Computed values

HISS gives the (100) surface of UO3 (P212121) (7.8 Å film) a conduction band minimum below the vacuum level of 4.1 eV. r²SCAN+rVV10 predicts that C11H16N4O (P-1, #2) has a DOS effective mass md* of the conduction band of 3.5 m₀, a 300 K effective density of conduction-band states NC of 1.6e+20 cm^-3, an energy separation between the two lowest conduction bands of 0.02 eV, a mh* of 4.1 m₀, a mh* (DOS) of 6.8 m₀ and a 300 K effective density of valence-band states NV of 4.4e+20 cm^-3. DFT (r2SCAN) predicts that MgAu2Zn2 (I4/mmm) has a ρλ along the worst axis of 12.8 ×10⁻¹⁶ Ω m². r²SCAN+rVV10 gives Rb2Te4UY (P2/m, #10) a DOS effective mass md* of the conduction band of 0.91 m₀, a 300 K effective density of conduction-band states NC of 2.2e+19 cm^-3, a spacing of the two lowest conduction bands in the spin channel of the CBM of 0.01 eV, a mh* of 3.3 m₀, a mh* (DOS) of 5.3 m₀ and a 300 K effective density of valence-band states NV of 3.1e+20 cm^-3. DFT (r2SCAN) gives half-Heusler LuPtSb(100) surface a γ_surf of 1.3 J/m^2. r²SCAN+rVV10 predicts that Pb2Br3Cl (C2/m) has an electron band mass of 0.76 m₀. DFT (r2SCAN) predicts that AlCs2O10P3 (P21/c, #14) has a DOS effective mass md* of the conduction band of 0.51 m₀, a 300 K effective density of conduction-band states NC of 9.2e+18 cm^-3, an energy separation between the two lowest conduction bands of 1.04 eV, a mh* of 7.8 m₀, a mh* (DOS) of 6.2 m₀ and a 300 K effective density of valence-band states NV of 3.9e+20 cm^-3. DFT (r2SCAN) predicts that IrSiY(201) surface (Pnma, #62) has a work function of 3.6 eV.